Calculated properties

At the Meep, on r²SCAN level, tetragonal La6Ir3Sn in I4/mcm (gap: HSE06, wavelength: 365, period: 100, width: 30, height: 150) shows an ER of the wire-grid polarizer (WGP) at 365 nm of 28.0 dB and a wire-grid polarizer transmittance at 365 nm of 66 %.
At the Meep, on r²SCAN with the gap of HSE06 level, Sr2V3O9 in Cc shows an ER of the wire-grid polarizer (WGP) at 365 nm of 0.1 dB and a wire-grid polarizer transmittance at 365 nm of 96 %.
According to Meep, on r²SCAN, orthorhombic CuSe has an ER of the wire-grid polarizer (WGP) at 365 nm of 7.1 dB and a wire-grid polarizer transmittance at 365 nm of 77 %.